Calculated properties

Compound & Symmetry & Theory & Volume of the conventional unit cell [Å³] & Number of formula units Z \\
\hline
LaTeI & P21/c & DFT (r2SCAN) & 485.5 & 4 \\